With r2SCAN meta-GGA, we obtain for CrTa4ZrB6 (P2/m) a unit cell volume (12 atoms) of 142.8 Å³ and a volume per atom of 11.90 Å³. Calculations on Hf2Pt2S3Se5 (P3m1) with r²SCAN+D3(BJ) yield a unit cell volume of 268.5 Å³ and a number of atoms in the cell of 12.